Calculated properties

We ran MACE-MPA-0 (machine-learned potential) on Mo2B3 in Cmcm and found that its unit-cell volume (20 atoms) is 188.4 Å³.